DFT results

crystal & space group & theory & result \\
\hline
RbAlSe2 & Fddd & r²SCAN+rVV10 & isochoric heat capacity (50 K) 45.6 J/(mol K); isochoric heat capacity (100 K) 67.6 J/(mol K); isochoric heat capacity (200 K) 86.0 J/(mol K); isochoric heat capacity (298 K) 92.8 J/(mol K); isochoric heat capacity (600 K) 98.0 J/(mol K); isochoric heat capacity (1000 K) 99.2 J/(mol K) \\
Ir₃S₈ & R-3, No. 148 & r2SCAN meta-GGA & isochoric heat capacity (50 K) 34 J/(mol K); isochoric heat capacity (100 K) 103 J/(mol K); isochoric heat capacity (200 K) 197 J/(mol K); isochoric heat capacity (298 K) 234 J/(mol K); isochoric heat capacity (600 K) 263 J/(mol K); isochoric heat capacity (1000 K) 271 J/(mol K) \\
NiPS₃ & R-3, No. 148 & r²SCAN+rVV10 & isochoric heat capacity (50 K) 0.45 k_B per atom; isochoric heat capacity (100 K) 1.30 k_B per atom; isochoric heat capacity (200 K) 2.19 k_B per atom; isochoric heat capacity (298 K) 2.55 k_B per atom; isochoric heat capacity (600 K) 2.86 k_B per atom; isochoric heat capacity (1000 K) 2.95 k_B per atom \\
langasite-type HfGa₅La₃O₁₄ & - & r2SCAN meta-GGA & isochoric heat capacity (50 K) 87 J/(mol K); isochoric heat capacity (100 K) 207 J/(mol K); isochoric heat capacity (200 K) 361 J/(mol K); isochoric heat capacity (298 K) 444 J/(mol K); isochoric heat capacity (600 K) 534 J/(mol K); isochoric heat capacity (1000 K) 559 J/(mol K) \\